Calculated properties

r2SCAN+rVV10 predicts that Th(C<sub>2</sub>O<sub>4</sub>)<sub>2</sub>·2H<sub>2</sub>O (C2/c, monoclinic) has a modulus of elasticity in shear of 18.8 GPa, an elastic modulus (E) of 49.3 GPa, a Poisson coefficient of 0.31, a mass density of 3.57 g/cm^3, a bulk modulus B of 31.5 GPa and a universal anisotropic index of 5.7. r2SCAN predicts that Rh<sub>6</sub>Pb<sub>2</sub>B (Fm-3m, cubic) has a modulus of elasticity in shear of 88 GPa and an elastic modulus (E) of 230 GPa. r2SCAN predicts that Hf<sub>2</sub>ZnN (P6<sub>3</sub>/mmc, hexagonal) has a modulus of elasticity in shear of 95 GPa and an elastic modulus (E) of 236 GPa. r2SCAN+U predicts that BaYCuCoO<sub>5</sub> (P4/nmm, tetragonal) has a modulus of elasticity in shear of 67.0 GPa, an elastic modulus (E) of 173 GPa, a Poisson coefficient of 0.29, a mass density of 6.29 g/cm^3, a bulk modulus B of 129 GPa and a universal anisotropic index of 1.0. r2SCAN predicts that CaSc<sub>2</sub>HfO<sub>6</sub> (R3, rhombohedral) has a modulus of elasticity in shear of 77.2 GPa, an elastic modulus (E) of 200 GPa, a Poisson coefficient of 0.30, a mass density of 5.40 g/cm^3, a bulk modulus B of 162 GPa and a universal anisotropic index of 0.21. r2SCAN predicts that Sc3CNS (P-3m1) has a modulus of elasticity in shear of 96.1 GPa, an elastic modulus (E) of 237 GPa, a Poisson coefficient of 0.23, a mass density of 3.84 g/cm^3 and a bulk modulus B of 148 GPa. r2SCAN gives β-trilithium phosphate a modulus of elasticity in shear of 45.8 GPa, an elastic modulus (E) of 115 GPa, a Poisson coefficient of 0.25, a mass density of 2.51 g/cm^3, a bulk modulus B of 77.2 GPa and a universal anisotropic index of 0.09. As measured, it has a density of 2.479 g/cm³ (lithiophosphate, X-ray density from cell). r2SCAN gives Y<sub>2</sub>Co<sub>2</sub>In (Immm, orthorhombic) a modulus of elasticity in shear of 35.5 GPa, an elastic modulus (E) of 91.3 GPa, a Poisson coefficient of 0.29, a mass density of 6.62 g/cm^3, a bulk modulus B of 70.7 GPa and a universal anisotropic index of 0.78.